First-principles data

Compound, Space group, System, Method, Remark, Result
TiCuSn, I4/mmm, 119Sn Mössbauer spectrum, DFT-r2SCAN, -, Sn Mössbauer isomer shift with respect to CaSnO₃ or SnO₂ 1.72 mm/s; quadrupolar splitting for Sn -0.58 mm/s; Vzz at the Sn nucleus 7.00 ×10²¹ V/m²; ηQ(Sn) 0.00
CuCoSnS4, Imma, electrons, r2SCAN with spin–orbit coupling, "The undoped crystal's own electrons and holes change the coefficient by 10 μV/K or more up to 10¹⁹ per cm³ at 600 K and up to 10²⁰ at 900 K, and the second set's often at heavier doping and lower temperature too. Those values hang on the gap, and on giving electrons and holes the same relaxation time. r2SCAN usually makes a gap too narrow", thermopower at 300 K for a doping level of 1e+18 cm⁻³ -570 μV K⁻¹; thermopower at 300 K for a doping level of 1e+19 cm⁻³ -373 μV K⁻¹; thermopower at 300 K for a doping level of 1e+20 cm⁻³ -191 μV K⁻¹; thermopower at 300 K for a doping level of 1e+21 cm⁻³ -68 μV K⁻¹
Ba₃Ag₉Zn₂, #71, -, DFT-r2SCAN, -, E_form -0.2 eV/atom
Rb2Na3InBr6, C2/m, -, r2SCAN+rVV10, -, energy above the convex hull 39 meV atom⁻¹; atomisation energy per atom 3.03 eV/atom; density 3.66 g/cc
SrZn₂As₂ (0001) covered by NdCd (110), -, -, r2SCAN+rVV10, this method failed a lab check: work of separation, work of separation W_sep 1.77 J/m2
ScHfInAl, #99, -, DFT-r2SCAN, -, logarithmic derivative of the magnetic moment with respect to volume 2.03; bulk modulus B 91.7 GPa
InGaSc₂N₄, #160, -, DFT-r2SCAN, -, static k value 12
Na₂TlSbF₆, #146, -, DFT-r2SCAN, -, mn* parallel to the (001) plane 0.77 m_e; effective mass of electrons along the crystallographic c axis 0.72 m_e
CsPm3F10, Fm-3m, -, DFT-r2SCAN, -, electron DOS effective mass 1.6 m_e; NC (300 K) 4.9e+19 cm^-3; E_CB2 − E_CB1 0.78 eV; hole eff. mass 37 m_e; valence-band density-of-states effective mass 27 m_e; Nv at 300 K 3.5e+21 cm^-3
WPt₂, #71, pressurized to 8 GPa, LAK, -, calculated bandgap 0.0 eV
CuSiPS, R3m, -, PET-OMAD-S (machine-learned potential), -, VRH shear modulus G 42.24 GPa; Hill-averaged Young's modulus 110.6 GPa; elastic stiffness constant C11 153.9 GPa; elastic stiffness constant C12 66.11 GPa; elastic stiffness constant C13 61.46 GPa; elastic stiffness constant C33 186.9 GPa
AgPdF4, C2/m, -, DFT-r2SCAN, -, largest atomic magnetic moment 0.63 μ_B; Js 0.00 T; E(lowest non-FM order) − E(FM) -18 meV per magnetic atom